Calculated properties

Q: What does r²SCAN+U give for O4PbTi in I41md?
A: The unit cell volume is 292.1 Å³, the number of atoms in the cell is 24 and the volume per atom is 12.17 Å³.

Task: estimate the HSEsol result for Ba2O6SnZr in P4/mmm.
Answer: unit cell volume (10 atoms) 140.3 Å³

Q: What does SevenNet-l3i5 (machine-learned potential) give for Au2NiPdSn4 in P-3m1?
A: The unit cell volume (8 atoms) is 169.7 Å³.

Task: estimate the r²SCAN+rVV10 result for AuGaMg in P-62m.
Answer: conventional cell volume (Z = 3) 157.0 Å³ and volume per atom 17.45 Å³

Q: What does r²SCAN give for CeCoAl in C2/m?
A: The unit cell volume (12 atoms) is 221.0 Å³ and the volume per atom is 18.42 Å³.

Q: What does PET-MAD-S 1.6 (machine-learned potential) give for CuGaTe2 in R-3m?
A: The cell volume V (hexagonal axes, Z = 3) is 272.0 Å³.

Q: What does PBEsol give for C15 Co2Ta?
A: The unit cell volume (24 atoms) is 292.5 Å³ and the volume per atom is 12.19 Å³.

Q: What does r²SCAN+rVV10 give for Ca2Ni7P4 in Pmn21?
A: The unit cell volume (Z = 2) is 340.9 Å³.